Computed values

With DFT (r2SCAN), we obtain for Ni₁₂TbB₆ (space group No. 166) a ρλ along the worst axis of 14.7 ×10⁻¹⁶ Ω m².

Calculations on Zn₁₂Ni₅Y₂ (space group No. 166) with DFT (r2SCAN) yield a ρλ along the worst axis of 19.3 ×10⁻¹⁶ Ω m².

Calculations on Rh₆Mg₅Sb (space group No. 71) with DFT (r2SCAN) yield a ρλ along the worst axis of 15.8 ×10⁻¹⁶ Ω m².

With DFT (r2SCAN), we obtain for FePd8Ag2 (space group C2/m) a ρλ along the worst axis of 17.8 ×10⁻¹⁶ Ω m² and a transport spin polarisation of 57 %.